Q: What does r2SCAN give for Ta6WMo5 [Immm]?
A: The wavelength of the reflectance dip is 480 nm and the minimum reflectance of the dip is 48 %.

Q: What does BSE on r²SCAN give for Ga2AlN3 [Imm2]?
A: The N K-edge linear dichroism is 1.31 Mb and the energy of the first N K-edge peak below the conduction band minimum (BSE) is -1.3 eV.

Q: What does r²SCAN + spin-orbit coupling give for mobile holes (h⁺) in SrB4O6F2 [P-1] (remark: The holes are so heavy that they may hop rather than move in bands, which the calculation assumes)?
A: The thermoelectric power at 300 K and a carrier density of 1e+18 cm⁻³ is 813 uV/K, the thermoelectric power at 300 K and a carrier density of 1e+19 cm⁻³ is 614 uV/K, the thermoelectric power at 300 K and a carrier density of 1e+20 cm⁻³ is 416 uV/K and the thermoelectric power at 300 K and a carrier density of 1e+21 cm⁻³ is 216 uV/K.

Task: estimate the r²SCAN+rVV10 shifted to the HSE06 gap result for CsBaP3 [C2/m].
Answer: refractive index for 589 nm light polarised parallel to the b-axis 2.84, refractive index at 4° from [001] at a wavelength of 589 nm 2.90 and RI at 589 nm (almost normal to the bc plane) 3.15